With r2SCAN meta-GGA, we obtain for Ru-99 Moessbauer spectrometry of RhRuMnZr (F-43m, cubic) an isomer shift against Ru metal (Ru) of -0.28 mm/s and a quadrupole coupling (Ru) of 0.00 mm/s.

Calculations on Ru-99 Moessbauer spectrometry of RuNi$_4$Ti$_5$ (P4/mmm, tetragonal) with r2SCAN meta-GGA yield an isomer shift against Ru metal (Ru) of 0.10 mm/s, a quadrupole coupling (Ru) of 0.22 mm/s, a field gradient Vzz (Ru) of 2.78 ×10²¹ V/m² and a field gradient's asymmetry (Ru) of 0.00.

With r2SCAN meta-GGA, we obtain for Ru-99 Moessbauer spectrometry of RuY$_2$Ca (P4/mmm, tetragonal) an isomer shift against Ru metal (Ru) of -0.01 mm/s, a quadrupole coupling (Ru) of 0.33 mm/s, a field gradient Vzz (Ru) of 4.32 ×10²¹ V/m² and a field gradient's asymmetry (Ru) of 0.00.